DFT results

- monoclinic O4TeZn(010) slab [P2/c, #13]: r2SCAN meta-GGA adsorption energy for H2O bound to a cationic metal or metalloid centre -0.97 eV, adsorption energy for CO bound to a cationic metal or metalloid centre -0.41 eV, ΔΔE_ads(CO − H2O) at a metal/metalloid ion site 0.56 eV
- NiPtO3 [P21/c], (001) surface, on: cation: r²SCAN+U (remark: with the H2O split) adsorption energy for H2O bound to a cationic metal or metalloid centre -1.83 eV, ΔΔE_ads(H2O − NH3) at a metal/metalloid ion site 0.45 eV